Calculated properties

BaRu2Ga2B (P4/mmm), (001) surface by r2SCAN (remark: on (001), with the saddle 0.18 eV below the gas) → r2SCAN E_act for surface dissociation of H2O (gas-phase initial state) 0.00 eV
Ni2P (Fm-3m), (111)-oriented surface by r2SCAN (remark: on (111), nearest to Ni) → r2SCAN E_act for surface dissociation of H2O (gas-phase initial state) 1.02 eV, r2SCAN H2O* dissociation barrier 1.46 eV, r²SCAN transition state energy for dissociative chemisorption of H2O 1.02 eV, final-state energy for H2O dissociation onto adjacent sites (r2SCAN) 0.93 eV